DFT results

vdW-DF3-opt2 run on LiBaInS₃ (Cmcm, no. 63) finished: V/N = 22 Å3/atom
r2SCAN run on Ca₂Pd₇Si₄ (Pmn2₁, no. 31) finished: V/N = 17 Å3/atom
r2SCAN run on Ho₅Ir₂ (C2/c, no. 15) finished: V/N = 25 Å3/atom
r2SCAN run on ordered CdBe₂Se₁.₅Te₁.₅ (P3m1, no. 156), +1.6% biaxial strain in the (0001) plane finished: V/N = 24 Å3/atom